When TiW7 (space group Im-3m) is calculated with GGA-PBEsol, the lattice parameter a is 6.296 Å, the mass density is 17.76 g/cm³ and the avg. NN distance r_NN is 2.726 Å.

When matlockite-type BiOBr ((001) in-plane biaxial strain of +1.6%) is calculated with PBE+D3(BJ), the static dielectric constant is 58.

We ran GGA-PBE on LiO3Br (space group R3m) and found that its ΔH_f is -0.4 eV atom⁻¹. Measurements on LiO3Br (phase not stated) find a formation enthalpy of -356.4 kJ/mol (single crystal, 298 K).

We ran PBE with independent particles and HSE06's gap on K3PrS3 (space group R3c) (gap: HSE06, wavelength: 589, thickness: 500) and found that its independent-particle electronic dielectric constant is 4.43.

When NaCl is calculated with GGA-PBEsol, the bulk modulus B is 26 GPa. Measurements on it find a bulk modulus of 25 GPa (halite).

When RuSbAs (space group Pmn21) is calculated with r²SCAN, the ΔH_f is -0.3 eV atom⁻¹.

We ran r²SCAN+rVV10, from the Fermi surface on Ga2Ti7O6 (space group C2/m) and found that its average plasma frequency is 1.93 eV.

We ran G0W0 with the Bethe-Salpeter equation (from r²SCAN) on BaMg2Mo3O12 (space group R-3c) and found that its calculated optical gap E_opt from G_0W_0 plus the Bethe-Salpeter equation is 4.59 eV, its lowest direct excitonic transition energy from G₀W₀ and the Bethe–Salpeter equation is 4.61 eV and its calculated exciton binding energy E_b accounted for in the optical band gap is 2.49 eV.

We ran r²SCAN on WTaCSi (space group Pmm2) and found that its calculated band gap E_g is 0.0 eV.

We ran r²SCAN+rVV10 on PbTe2F10 (space group P-4m2) and found that its ΔH_f is -2.3 eV atom⁻¹.

When Na2LiIrH6 (space group Fm-3m) is calculated with r²SCAN, the magnetization M is 0.0 Bohr magnetons per atom.

We ran r²SCAN on Na2AuIn (space group F-43m) and found that its mass density is 6.94 g/cm³, its energy above the lowest-energy combination of other phases is 48 meV/atom, its atomisation energy per atom is 2.28 eV atom⁻¹ and its DOS(E_F) is 0.38 per eV per atom.

When U5Ga3N (space group P6_3/mcm) (nonmagnetic calculation) is calculated with r²SCAN, the mass density is 13.62 g/cm³, the atomisation energy per atom is 4.70 eV atom⁻¹ and the DOS(E_F) is 1.708 per eV per atom.

We ran r²SCAN on KCrSe2 (space group R3m) and found that its mass density is 4.38 g/cm³, its energy above the lowest-energy combination of other phases is 7 meV/atom and its atomisation energy per atom is 3.47 eV atom⁻¹.

We ran HSE on ScB3N4 (space group P-43m) and found that its calculated smallest valence-to-conduction band gap at the same k-point is 4.835 eV.

We ran r²SCAN+rVV10 on K2PdBr6 (space group R-3) and found that its calculated band gap E_g is 0.7 eV.